Computed values

We ran PBEsol on ScNi2GaAl4 (I4/mmm) and found that its phonon-limited resistivity at 300 K along the best direction is 8.89 μΩ cm, its ratio of the highest to the lowest resistivity by direction is 1.99, its phonon-limited resistivity at 77 K by Ziman's formula is 1.35 μΩ cm, its rise of the phonon-limited resistivity with temperature at 300 K is 0.38 % per K, its Drude lifetime of the electrons at 300 K is 17.0 fs and its plasma energy in PBEsol is 5.20 eV.

When Ca₆Au₂N₃Cl (P3̄m1) is calculated with r2SCAN, the volume is 19.8 Å³ per atom.

We ran r2SCAN+rVV10 on BaGaSi (P-6m2) and found that its net magnetic moment is 0.00 μB per atom.

We ran r2SCAN+U on the potassium molybdenum fluoride K₂MoF₅ (P4/mmm) and found that its density is 2.95 g/cm³ and its energy above competing phases is 65 meV/atom.

When layered LiNbO₂ is calculated with PBEsol, the lowest optical phonon at the zone centre (negative if imaginary) is 70.57 cm⁻¹, the mean lattice thermal conductivity at 300 K is 22.36 W/(m K), the lattice thermal conductivity across the c axis at 300 K is 31.03 W/(m K), the lattice thermal conductivity along the c axis at 300 K is 5.030 W/(m K) and the mean lattice thermal conductivity at 300 K with a single isotope of each element is 22.75 W/(m K).

We ran r2SCAN+rVV10 on Na₃BN₂ (P4₂/mnm) and found that its calculated Kane energy of the transition across the least direct gap is 0.00 eV.

When InBP₂ (P3m1) is calculated with PBEsol, the volume is 17.7 Å³ per atom.

We ran PET-OMAD, quasi-harmonic to first order (on a structure that the potential relaxed and DFT didn't) on YTiTaO6 (P312) and found that its mean linear thermal expansion at 300 K by a learned potential is 6.7 10⁻⁶/K, its mean linear thermal expansion from 300 to 1000 K by a learned potential is 7.9 10⁻⁶/K, its thermal expansion along a at 300 K by a learned potential is 5.8 10⁻⁶/K, its thermal expansion along b at 300 K by a learned potential is 5.8 10⁻⁶/K and its thermal expansion along c at 300 K by a learned potential is 8.4 10⁻⁶/K.

We ran PBEsol on the Pt-Ni compound Pt₃Ni₂ (P3̄m1) and found that its lowest optical phonon at the zone centre (negative if imaginary) is 78.03 cm⁻¹.

We ran r2SCAN+rVV10 on Nb₅SbO₆ (I4/mmm) (remark: doubtful: the cell and its end members may not have kept one structure) and found that its energy of mixing from NbO and SbO in the Pm-3m structure is 66.58 meV/atom.

We ran PET-OMAD-S (machine-learned potential) on ordered Ta₀.₇₅Nb₀.₂₅P (C2) and found that its bulk modulus is 196 GPa.

We ran r2SCAN on KBaMnFeS₄ (C2) and found that its volume is 24.9 Å³ per atom.

We ran r2SCAN on the potassium platinum carbide K₂PtC₂ (P3̄m1) and found that its Fröhlich coupling α of the electrons is 1.35, its binding of the electrons' large polaron is 24.2 meV, its Fröhlich coupling α of the holes is 2.95, its binding of the holes' large polaron is 58.1 meV, its mean energy of the longitudinal polar phonons is 17 meV and its electronic permittivity behind the polarons is 6.89.

We ran r2SCAN+U on the lutetium titanium oxide LuTiO₃ (Pnma) and found that its net magnetic moment is 0.20 μB per atom.

We ran RPBE on LaFeO₂S (P4/mmm) and found that its net magnetic moment is 0.68 μB per atom.

We ran HSE06 on chalcopyrite CdGeP2 (I-42d) and found that its calculated least direct gap is 1.68 eV. Experimentally, CdGeP2 (I-42d) has a band gap of 1.72 eV (chalcopyrite, 300 K, direct, undoped).